Within r2SCAN+rVV10, La6GeAs5 (C2/m) is found to have an elastic stiffness constant C44 of 48.2 GPa, an elastic stiffness constant C55 of 47.9 GPa, an elastic stiffness constant C66 of 36.9 GPa, an elastic stiffness constant C15 of -17.1 GPa, an elastic stiffness constant C25 of 17.6 GPa and an elastic stiffness constant C35 of -0.6 GPa.

Within r2SCAN, Zr4Sr3RaO12 (Amm2) is found to have an electron occupation of the 4d subshell per zirconium atom of 1.8, an occupied Zr 4d band center relative to the valence band maximum of -2.64 eV, an electron occupation of the 2p subshell per oxygen atom of 5.1 and an occupied O 2p band center relative to the valence band maximum of -1.57 eV.

Within r2SCAN+SOC, Bi2VSc6 (P-62m) is found to have a MAE density of -0.12 MJ/m³ and a magnetic anisotropy ΔE of -0.17 meV per magnetic atom.

Pt6VMg (P4/mmm) was studied in r2SCAN, where its magnetic ordering temperature in the mean-field approximation equals 281 K and its magnon energy bandwidth equals 357 meV.

Within r2SCAN, MnCoAs (Pnma) (remark: metallic, and in good metals electrons carry most of the heat) is found to have a bulk/shear modulus ratio of 1.36, a compressional wave velocity of 4.78 km/s, a transverse sound velocity of 2.91 km/s, a Debye-averaged speed of sound of 3.22 km/s, a characteristic Debye temperature Θ of 405 K and a lower limit of lattice thermal conductivity of 1.1 W/m·K.

Within r2SCAN, Al2Co2Y (I4/mmm) is found to have a partial DOS of Y 4d states at EF per eV and Y atom of 0.17, a partial DOS of Co 3d states at EF per eV and Co atom of 0.21 and a partial DOS of Al 3p states at EF per eV and Al atom of 0.11.

Within r2SCAN+rVV10, TmTbNa2Se4 (P2/m) is found to have an average Bader volume per Na atom of 9.4 Å3, an average Bader volume per Tb atom of 16.6 Å3, an average Bader volume per Tm atom of 15.1 Å3 and an average Bader volume per Se atom of 37.0 Å3.

Ga6Fe6Sc (Immm) was studied in r2SCAN, where its maximum magnetic moment on an individual atom equals 2.43 μ_B, its saturation magnetization equals 0.84 T, its magnitude of the spin polarisation P at the Fermi energy equals 53 % and its energy advantage of parallel spin alignment over the best alternative arrangement equals 7 meV per magnetic atom.

Within r2SCAN, InPd2F7 (C2221) is found to have a maximum magnetic moment on an individual atom of 1.39 μ_B, a saturation magnetization of 0.00 T and an energy advantage of parallel spin alignment over the best alternative arrangement of -66 meV per magnetic atom.

LiBrO4·H2O (C2/c) was studied in r2SCAN, where its nearest-neighbour bond length d(H–O) equals 0.97 Å, its nearest-neighbour bond length d(Br–O) equals 1.62 Å and its nearest-neighbour bond length d(Li–O) equals 2.08 Å.

Within r2SCAN, CuRh2Sc4 (R-3m) is found to have a spectral reflectance R(λ) at 450 nm of 36 %, a spectral reflectance R(λ) at 550 nm of 43 %, a spectral reflectance R(λ) at 633 nm of 55 % and a spectral reflectance R(λ) at 650 nm of 57 %.

Within HSE06+SOC, negative charge carriers (e⁻) in Be2PN3 (Cmc21) is found to have a (PF/τ)_max (300 K) of 14 ×10¹⁰ W/(m K² s), a (PF/τ)_max (600 K) of 47 ×10¹⁰ W/(m K² s) and a (PF/τ)_max (900 K) of 84 ×10¹⁰ W/(m K² s).

InZnAsTe (R3m) was studied in r2SCAN+rVV10, where its orientationally averaged effective hole mass (harmonic average) equals 0.402 m0.

Within r2SCAN, RuKCs2O4 (I-4) is found to have a net magnetization of 0.00 μB per atom.

PdTiGe (P-62m) (+1.2% biaxial strain parallel to (0001)) was studied in r2SCAN-L, where its average DOS within approximately ±0.2 eV of the Fermi level equals 0.422 states/eV per atom, its elastic strain energy equals 3.304 meV/atom and its mean in-plane stress σ∥ (positive = tensile) equals 2.022 GPa.

Within HSE06+SOC, negative charge carriers (e⁻) in VMgCuO4 (Cmcm) (remark: The electrons are so heavy that they may hop rather than move in bands, which the calculation assumes) is found to have a Seebeck coefficient S at T = 900 K and doping concentration 1e+18 cm⁻³ of -846 μV/K, a Seebeck coefficient S at T = 900 K and doping concentration 1e+19 cm⁻³ of -647 μV/K, a Seebeck coefficient S at T = 900 K and doping concentration 1e+20 cm⁻³ of -449 μV/K and a Seebeck coefficient S at T = 900 K and doping concentration 1e+21 cm⁻³ of -251 μV/K.

Within r2SCAN, Pt2TiMg (Pmmn) is found to have a bulk modulus of 174 GPa.

Ta4Nb5Rh2 (C2/m) was studied in r2SCAN, where its average Bader volume per Ta atom equals 17.0 Å3, its average Bader volume per Nb atom equals 16.3 Å3 and its average Bader volume per Rh atom equals 19.7 Å3.

Within r2SCAN+rVV10, C14H10CuO4 (P21/c) is found to have a theoretical bandgap energy of 1.71 eV.

Within MACE-MPA-0 (machine-learned potential), Hf4AuCuC2 (P-6m2) is found to have an elastic stiffness coefficient c44 of 24.44 GPa, a polycrystalline Poisson's ratio ν (Hill average) of 0.340, an isotropic aggregate VP of 3.776 km/s, a transverse acoustic velocity vT in polycrystalline form of 1.861 km/s and a θD from the mean sound velocity of 246.6 K.

Within r2SCAN+rVV10, SnScRbCl6 (P312) is found to have a magnitude of CQ(Sc) of 0.841 MHz, a max. NQR freq. (Sc) of 0.180 MHz, a zz component of the Sn electric-field-gradient tensor in its principal axis system of 2.17 ×10²¹ V/m², a quadrupole asymmetry parameter for tin of 0.00, a zz component of the Cl electric-field-gradient tensor in its principal axis system of -5.50 ×10²¹ V/m² and a quadrupole asymmetry parameter for chlorine of 0.53.

C13H11BrF3NO4 (P-1) was studied in r2SCAN+rVV10, where its E_f equals -0.46 eV per atom.

Within r2SCAN+rVV10, CuYBaTe3 (Cmcm) is found to have a bulk modulus of 42 GPa.

Within HSE06, F_O in SrSeO3 (P21/m) (atomic position 2e: 0.83, 0.25, 0.89) is found to have a (+/0) charge transition level above the VBM of 2.78 eV, a donor ionization energy (+/0) of 2.37 eV, an acceptor ionization energy (0/-) of 2.94 eV and a (0/-) charge transition level below the CBM of 2.21 eV.